Calculated properties

compound & space group & method & remark & result \\
\hline
ZnGe4O9 & C2 & BLYP+D3(BJ) & - & unit cell volume 335.0 Å³; number of atoms in the cell 28 \\
Sc2GaN3 & I4/mmm & r²SCAN & - & cell volume 130.8 Å³; number of formula units Z 2 \\
CdInAsS & R3m & GGA-PBEsol & - & unit cell volume (hexagonal axes, 12 atoms) 319.2 Å³ \\
thallium bismuth ditelluride (TlBiTe$_{2}$) & R-3m & vdW-DF-cx & - & unit-cell volume (hexagonal axes) 409.9 Å³; number of atoms in the cell 12 \\
Mg4PbSiO8 & F-43m & GGA-PBEsol & - & cell volume V 602.7 Å³; number of atoms in the cell 56; volume per atom 10.76 Å³ \\
Cu$_{9}$O$_{10}$ & P-1 & r2SCAN+U+rVV10 & - & cell volume V (19 atoms) 198.5 Å³ \\
SrNa$_{2}$SeS & C2/m & SevenNet-0 (machine-learned potential) & - & volume of the unit cell (Z = 4) 534.9 Å³ \\
BaRhIrSi$_{2}$ & I-4m2 & r2SCAN+rVV10+SOC & - & volume of the unit cell (10 atoms) 201.9 Å³ \\
Zr4TiGa & P4/mmm & r²SCAN & - & cell volume V (6 atoms) 125.2 Å³; volume per atom 20.87 Å³ \\
CdZn4O5 & Cmc21 & r²SCAN & - & unit cell volume 502.4 Å³; number of atoms in the cell 40 \\
MgNi2 & Fd-3m & r²SCAN & - & conventional cell volume 306.5 Å³; number of atoms in the cell 24 \\
SrBi2Nb8O8F32 & P2 & r2SCANh & - & volume of the unit cell (51 atoms) 847.6 Å³ \\
Ba$_{2}$MgCl$_{6}$ & P-62m & HSE & - & unit cell volume (9 atoms) 230.2 Å³; volume per atom 25.57 Å³ \\
CoPtCu$_{5}$ & Cm & PET-OMat-S (machine-learned potential) & - & volume of the conventional unit cell 172.9 Å³; number of formula units Z 2 \\
PbMo$_{3}$C$_{2}$Ge$_{2}$ & Cmm2 & r²SCAN & - & unit cell volume (Z = 2) 297.7 Å³ \\
WMoS4 & P-6m2 & GFN1-xTB (tight binding) & doubtful: it relaxed to a cell whose proportions differ from the given one's by over 8% & unit-cell volume 103.8 Å³; number of atoms in the cell 6 \\
VCu5 & P2/m & MACE-MPA-0 (machine-learned potential) & - & cell volume V 75.12 Å³; number of formula units Z 1 \\
Ca$_{2}$Ag$_{7}$Zn & P-4m2 & r²SCAN & - & unit cell volume (Z = 1) 212.7 Å³ \\
TaWSi2C4 & P3m1 & r²SCAN & - & cell volume V 94.80 Å³; number of atoms in the cell 8 \\
Sc$_{3}$Fe$_{2}$Co$_{6}$Ni & R-3m & PET-OMat-S (machine-learned potential) & - & unit cell volume (hexagonal axes, Z = 3) 480.1 Å³ \\
Mg$_{2}$Zn$_{2}$S$_{3}$Te & Cm & r2SCAN+rVV10 & - & conventional cell volume 368.5 Å³; number of formula units Z 2; volume per atom 23.03 Å³ \\
beta-elemental tin & - & r²SCAN & - & volume of the unit cell 110.3 Å³; number of atoms in the cell 4 \\
Li2GaAlO4 & I-4 & DFT-LDA & - & volume of the conventional unit cell 160.4 Å³; number of formula units Z 2 \\
Sr$_{4}$AsI$_{5}$ & C2/m & HSE & - & unit-cell volume 860.4 Å³; number of atoms in the cell 20 \\
ordered SrSe$_{0.5}$Te$_{0.5}$ & P4/mmm & GGA-PBEsol & - & conventional cell volume (4 atoms) 132.2 Å³ \\
Cu2InBSe4 & I-4 & DFT-LDA & - & cell volume 312.0 Å³; number of formula units Z 2 \\
cubic perovskite barium metatitanate & - & GGA-PBE & - & unit cell volume 65.97 Å³; number of atoms in the cell 5 \\
Ag$_{2}$ZnSiSe$_{2}$S$_{2}$ & Pc & GGA-PBEsol & - & cell volume 347.7 Å³; number of atoms in the cell 16; volume per atom 21.73 Å³ \\
Ba3CaSi2O9 & P-3m1 & r²SCAN & - & cell volume 192.2 Å³; number of formula units Z 1; volume per atom 12.81 Å³ \\
SrNiGaGe$_{2}$ & I-4m2 & r²SCAN & - & conventional cell volume (10 atoms) 188.3 Å³ \\
ordered Sn$_{0.375}$Si$_{0.625}$ & R3m & MACE-MPA-0 (machine-learned potential) & - & volume of the conventional unit cell (hexagonal axes, 24 atoms) 616.5 Å³ \\
SrSmInBr$_{6}$ & P-31c & r2SCAN+rVV10 & - & conventional cell volume 674.8 Å³; number of formula units Z 2 \\